crystal; space group; method; result
BaPtRuO6; P312; r²SCAN; states at Fermi level with spin-orbit coupling 0.40 per eV per atom
Hf6Co5; Immm; r²SCAN; "states at Fermi level with spin-orbit coupling 0.51 per eV per atom; cohesive energy with spin-orbit coupling 5.67 eV/atom"
Ta3Nb13; Amm2; r²SCAN; "states at Fermi level with spin-orbit coupling 1.36 per eV per atom; cohesive energy with spin-orbit coupling 6.57 eV/atom"
Sc3Hf2Zr; P21/m; r²SCAN; "states at Fermi level with spin-orbit coupling 1.32 per eV per atom; cohesive energy with spin-orbit coupling 4.93 eV/atom"
Ti2TaMn3; P4/mmm; r²SCAN; "states at Fermi level with spin-orbit coupling 0.61 per eV per atom; cohesive energy with spin-orbit coupling 4.54 eV/atom"
BaCuSb3; Cmcm; r2SCAN+rVV10; states at Fermi level with spin-orbit coupling 0.41 per eV per atom
NbIrPd; Cmcm; r²SCAN; states at Fermi level with spin-orbit coupling 0.38 per eV per atom
AgAuSe; P21; r2SCAN+rVV10; states at Fermi level with spin-orbit coupling 0.015 per eV per atom
ZrPt6Cu5; Cmmm; r²SCAN; "states at Fermi level with spin-orbit coupling 0.38 per eV per atom; cohesive energy with spin-orbit coupling 5.09 eV/atom"
UFe3B2; P6/mmm; r²SCAN; states at Fermi level with spin-orbit coupling 0.64 per eV per atom
HfTiMoNi; P4mm; r²SCAN; states at Fermi level with spin-orbit coupling 0.80 per eV per atom
Hf3Ru2Zn; P4/mmm; r²SCAN; "states at Fermi level with spin-orbit coupling 0.12 per eV per atom; cohesive energy with spin-orbit coupling 5.94 eV/atom"
AgAu5Si; P4/mmm; r²SCAN; states at Fermi level with spin-orbit coupling 0.30 per eV per atom
La5RhSb2; Pnma; r2SCAN+rVV10; states at Fermi level with spin-orbit coupling 0.79 per eV per atom
ZrTaS4; C2/m; r2SCAN+rVV10; "states at Fermi level with spin-orbit coupling 0.36 per eV per atom; cohesive energy with spin-orbit coupling 5.79 eV/atom"
Cs2SnAs; Pbcm; r2SCAN+rVV10; states at Fermi level with spin-orbit coupling 0.11 per eV per atom
ScZr2Pt9; P4/mmm; r²SCAN; "states at Fermi level with spin-orbit coupling 0.30 per eV per atom; cohesive energy with spin-orbit coupling 6.22 eV/atom"
HfCoIrZn; F-43m; r²SCAN; "states at Fermi level with spin-orbit coupling 0.31 per eV per atom; cohesive energy with spin-orbit coupling 5.16 eV/atom"
Rb8Au5Br; I-4; r²SCAN; states at Fermi level with spin-orbit coupling 0.66 per eV per atom
RbOs3O9; P6/mmm; r²SCAN; "states at Fermi level with spin-orbit coupling 0.40 per eV per atom; cohesive energy with spin-orbit coupling 5.10 eV/atom"
Na2PbBiBr8; P2/m; r2SCAN+rVV10; states at Fermi level with spin-orbit coupling 0.29 per eV per atom
Ti4AuGaC2; P-6m2; r²SCAN; states at Fermi level with spin-orbit coupling 0.68 per eV per atom
Mg2IrGa3; P6_3/mmc; r²SCAN; states at Fermi level with spin-orbit coupling 0.33 per eV per atom
BiFeIrO6; P-31c; r²SCAN; states at Fermi level with spin-orbit coupling 0.37 per eV per atom
Tl3Mn2Se4; C2/c; r2SCAN+rVV10; states at Fermi level with spin-orbit coupling 0.25 per eV per atom
PrNi2Bi2; P4/nmm; r²SCAN; states at Fermi level with spin-orbit coupling 0.42 per eV per atom
Pt3Zn10; Cm; r²SCAN; "states at Fermi level with spin-orbit coupling 0.24 per eV per atom; cohesive energy with spin-orbit coupling 2.71 eV/atom"
NiAuSe2; R-3m; r²SCAN; states at Fermi level with spin-orbit coupling 0.28 per eV per atom
ErOsB4; Pbam; r²SCAN; states at Fermi level with spin-orbit coupling 0.14 per eV per atom
HfBe13; Fm-3c; r²SCAN; "states at Fermi level with spin-orbit coupling 0.18 per eV per atom; cohesive energy with spin-orbit coupling 4.14 eV/atom"
Hf5C4O; C2/m; r²SCAN; "states at Fermi level with spin-orbit coupling 0.22 per eV per atom; cohesive energy with spin-orbit coupling 7.80 eV/atom"
Mg5CuAu6; Immm; r²SCAN; states at Fermi level with spin-orbit coupling 0.27 per eV per atom